Simulation summary

Q: What does r²SCAN give for ThRuGa2 in P21/m?
A: The Ga 4s orbital occupancy per atom is 1.0, the occupied Ga 4s band center relative to the Fermi level is -7.02 eV, the Ga 4p orbital occupancy per atom is 2.0 and the occupied Ga 4p band center relative to the Fermi level is -3.14 eV.

Task: estimate the r²SCAN result for LiPd6Be5 in Immm.
Answer: Pd 4d orbital occupancy per atom 9.2 and occupied Pd 4d band center relative to the Fermi level -4.06 eV

Q: What does r²SCAN give for ZrNiRhZn in F-43m?
A: The Zr 4d orbital occupancy per atom is 3.2, the occupied Zr 4d band center relative to the Fermi level is -2.95 eV, the Ni 3d orbital occupancy per atom is 8.9, the occupied Ni 3d band center relative to the Fermi level is -2.11 eV, the Rh 4d orbital occupancy per atom is 8.5 and the occupied Rh 4d band center relative to the Fermi level is -2.96 eV.

Task: estimate the r²SCAN result for Zr2AgGe2 in P4/mbm.
Answer: Ge 4p orbital occupancy per atom 3.0 and occupied Ge 4p band center relative to the Fermi level -3.76 eV